- CuAu-ordered InCuS2 (P-4m2): MS1 (remark: doubtful: the gap is so narrow that the bands may be inverted) orientationally averaged effective hole mass (harmonic average) 0.192 m₀; vs experimental value: InCuS2 (roquesite, I-42d): hole mass 1.3 m_e (Hall effect)
- BaMgIn2Ge (Imm2): HSE12s atomic volume 28 A^3/atom
- antiperovskite AlHo<sub>3</sub>C: r2SCAN shear modulus G 72.2 GPa, elastic modulus (E) 170 GPa, transverse contraction ratio 0.18, ρ<sub>calc</sub> 7.82 g/cm^3, hydrostatic bulk modulus 87.3 GPa, universal elastic anisotropy index 0.04
- Hg<sub>3</sub>CuS<sub>4</sub> (Pmn2<sub>1</sub>): r2SCAN average Bader volume of Cu 13.5 Å^3, average Bader volume of Hg 24.7 Å^3, average Bader volume of S 25.0 Å^3
- Bi<sub>2</sub>Ca<sub>4</sub>Te (I-42d): r²SCAN+rVV10 bulk modulus 39 GPa
- AlW<sub>3</sub>Ta<sub>4</sub> (Pmmm): r2SCAN electric field gradient (EFG) V<sub>zz</sub> at aluminum nuclei 0.53 ×10²¹ V/m², (V<sub>xx</sub> − V<sub>yy</sub>)/V<sub>zz</sub> at the Al site 0.79, size of the Al NMR quadrupolar coupling C<sub>Q</sub> 1.88 MHz, highest ν<sub>NQR</sub>(Al) 0.515 MHz
- WPd2Cu (P4/mmm): r2SCAN electric field gradient (EFG) V<sub>zz</sub> at copper nuclei 1.73 ×10²¹ V/m², (V<sub>xx</sub> − V<sub>yy</sub>)/V<sub>zz</sub> at the Cu site 0.00, size of the Cu NMR quadrupolar coupling C<sub>Q</sub> 9.21 MHz, highest ν<sub>NQR</sub>(Cu) 4.61 MHz
- c-indium sesquioxide, W<sub>In</sub> defect: the study of a defect in HSE06 (with r²SCAN's lattice and size correction) HSE06-calculated depth ΔE of the deepest defect level from the closer of E<sub>c</sub> and E<sub>v</sub> 0.37 eV